## Sr2MnMoO6 (I4/m)
r2SCAN results
density: 5.52 g/cm³
cohesive energy: 5.63 eV/atom
expt.: Sr2MnMoO6 ((NH4)3FeF6 type, Fm-3m): density = 5.516 g/cm³ (X-ray density)